Computed values

According to DFT (PBEsol), ordered Al0.6In0.4As (Imm2) has a speed of sound (longitudinal, polycrystalline) of 4.902 km/s, an isotropic aggregate VS of 2.716 km/s and a Debye temperature (elastic) of 308.9 K. At the PET-OMat-S (machine-learned potential) level, HfCu4Zn (F-43m) shows a speed of sound (longitudinal, polycrystalline) of 4.546 km/s, an isotropic aggregate VS of 2.369 km/s and a Debye temperature (elastic) of 329.7 K. At the PET-OMat-S (machine-learned potential) level, PdOsSb (F-43m) shows a speed of sound (longitudinal, polycrystalline) of 4.328 km/s, an isotropic aggregate VS of 1.888 km/s and a Debye temperature (elastic) of 237.7 K. According to HSE06 hybrid DFT, InAlCu2Nb8 (P422) has a speed of sound (longitudinal, polycrystalline) of 5.791 km/s, an isotropic aggregate VS of 3.070 km/s and a Debye temperature (elastic) of 396.2 K. According to PET-OMAD-S (machine-learned potential), Fe (Fm-3m) (at 2.5 GPa) has a speed of sound (longitudinal, polycrystalline) of 7.864 km/s, an isotropic aggregate VS of 4.638 km/s and a Debye temperature (elastic) of 715.5 K. In the lab, Fe (Im-3m) at ambient pressure shows a longitudinal speed of sound of 5920 m/s (acoustic wave velocities) and a transverse speed of sound of 3.26 km/s. In the lab, Fe (phase not stated) at ambient pressure shows a Debye temperature of 470 K (mostly from low-temperature calorimetry). According to SevenNet-l3i5 (machine-learned potential), IrSrNaH6 (F-43m) has a speed of sound (longitudinal, polycrystalline) of 3.589 km/s, an isotropic aggregate VS of 1.776 km/s and a Debye temperature (elastic) of 260.6 K.